PtSnSe$_4$ (P2/m) by r2SCAN+rVV10 -> mean Bader atomic volume of platinum 17.8 Å3, mean Bader atomic volume of tin 16.8 Å3, mean Bader atomic volume of selenium 27.0 Å3
Sr$_4$In$_3$Ge (Pmm2) by r²SCAN (remark: metallic, and in good metals electrons carry most of the heat) -> B/G ratio 1.53, speed of sound (longitudinal) 3.60 km s⁻¹, shear wave velocity 2.13 km s⁻¹, Debye velocity 2.36 km s⁻¹, θ$_{Debye}$ 216 K, κ$_{ph}$,min 0.41 W m-1 K-1
KNiU$_2$S$_4$ (Cmcm) by r²SCAN -> energy above hull (E$_{hull}$) 17 meV atom⁻¹, cohesive energy (E$_{coh}$) 5.14 eV atom⁻¹, theoretical density 6.39 g cm⁻³, ΔE$_f$ with SOC -1.592 eV atom⁻¹
Zr$_4$TiCrN$_6$ (C2/m) by MACE-MPA-0 (machine-learned potential) -> Hill shear modulus 105.5 GPa, VRH Young's modulus 272.8 GPa, Poisson's ratio (Voigt–Reuss–Hill average) 0.293, polycrystalline P-wave velocity 7.401 km s⁻¹, shear sound speed (polycrystalline) 4.003 km s⁻¹, θ$_D$ from the mean sound velocity 588.6 K
thallium hexafluoroantimonate (R$\bar{3}$m), n-type conduction by r2SCAN + SOC -> 600 K Seebeck coefficient when doped to 1e+18 carriers per cubic centimeter -674 μV/K, 600 K Seebeck coefficient when doped to 1e+19 carriers per cubic centimeter -476 μV/K, 600 K Seebeck coefficient when doped to 1e+20 carriers per cubic centimeter -281 μV/K, 600 K Seebeck coefficient when doped to 1e+21 carriers per cubic centimeter -112 μV/K
ZnGaSbTe (R3m) by the study of doping limits (r2SCAN+rVV10, against HSE06's band edges) -> n-type dopability limit below the conduction-band minimum (CBM) 0.34 eV
C$_{24}$H$_{22}$CuN$_4$O$_8$ (P$\bar{1}$) by r2SCAN+rVV10 -> magnetisation μ$_{0M}$ 0.021 T
Sc$_2$Pt$_4$GaSn (Amm2) by r²SCAN (remark: metallic, and in good metals electrons carry most of the heat) -> B/G ratio 3.00, speed of sound (longitudinal) 4.15 km s⁻¹, shear wave velocity 1.99 km s⁻¹, Debye velocity 2.24 km s⁻¹, θ$_{Debye}$ 256 K, κ$_{ph}$,min 0.67 W m-1 K-1
trigonal Cs$_2$PtC$_2$(10$\bar{1}$0)/rhombohedral RbYS$_2$(10$\bar{1}$4) by r2SCAN+rVV10 with HSE06 band edges -> valence band offset of Cs$_2$PtC$_2$ with respect to RbYS$_2$ 2.64 eV, conduction band offset of Cs$_2$PtC$_2$ with respect to RbYS$_2$ 0.94 eV
MgCr$_3$(SO$_4$)$_6$ (R3) by r2SCAN+U -> Curie temperature T$_C$ 81 K, T$_{MF}$ 151 K, Weiss constant θ 120 K, bandwidth of spin-wave excitations 78 meV, spin-wave exchange stiffness D 82 meV Å², exchange stiffness constant A$_{ex}$ 0.62 pJ/m
TiSnPtSe$_6$ (P3m1), +2% axial strain in the [1$\bar{1}$00] direction by r2SCAN+D3(BJ) -> average transverse strain -0.674 %
Ag$_3$TaTe$_2$Se$_2$ (Cmm2) by r2SCAN and r2SCAN+rVV10 -> max. EO coefficient r$_{ij}$ 0.94 pm/V, largest product of the cubed refractive index and the Pockels coefficient 13.7 pm/V, max. EO figure of merit n³r/ε$_r$ (ε$_r$ parallel to the field) 2.11 pm/V